Simulation summary

Zn11Nd [I4_1/amd, #141] was studied in r2SCAN, where its bulk elastic modulus equals 95 GPa.
PdTl2Br2Cl2 [Cmmm, #65] was studied in r²SCAN+rVV10 shifted to the HSE06 gap, where its long-wavelength refractive index equals 2.09, its ε_∞ equals 4.37, its RI at 589 nm equals 2.19, its birefringence Δn at long wavelengths equals 0.179, its birefringence (λ = 589 nm) equals 0.229 and its absorption threshold for vertical transitions at α = 1 μm⁻¹ equals 3.25 eV.